With r²SCAN, we obtain for Rb<sub>6</sub>Au<sub>3</sub>O in R-3 a DOS(E<sub>F</sub>) of 0.37 per eV per atom.
Calculations on CeIr2Si in I41/amd with r²SCAN yield a DOS(E<sub>F</sub>) of 0.71 per eV per atom.
Calculations on ordered Ba<sub>0.5</sub>Ca<sub>0.5</sub>Ga in Pnma with r²SCAN yield a DOS(E<sub>F</sub>) of 0.37 per eV per atom.
Calculations on Sc<sub>2</sub>HfC<sub>2</sub> in R-3m with r²SCAN yield a DOS(E<sub>F</sub>) of 0.41 per eV per atom.